Formula & Space group & Method & Atomic volume [Å³ per atom] \\
\hline
TiMnCo & Imma, #74 & r2SCAN & 14 \\